r2SCAN+rVV10 gives KCaErCl6 (No. 163) a unit-cell volume of 542.0 Å³ and a number of atoms in the cell of 18.
rVV10 predicts that boron nitride (No. 187) has a unit cell volume of 36.24 Å³ and a number of atoms in the cell of 4.
r2SCAN predicts that zinc telluride (No. 136) has a conventional cell volume of 240.4 Å³ and a number of atoms in the cell of 8.
r2SCAN+U gives LuCuO3 (No. 36) a unit cell volume of 702.0 Å³ and a number of formula units Z of 12.
r2SCAN+rVV10 gives Cs2CoAt4 (P21/m) a volume of the unit cell (Z = 2) of 665.8 Å³ and a volume per atom of 47.56 Å³.
PBE+D3(BJ) predicts that WMoS3Se (No. 6) has a unit cell volume (12 atoms) of 215.9 Å³.
LDA gives GaAlO3 (No. 11) a unit cell volume of 104.1 Å³ and a number of formula units Z of 2.
r2SCAN+rVV10 gives Sn3Zn3Te5Se (No. 8) a volume of the unit cell of 757.6 Å³ and a number of atoms in the cell of 24.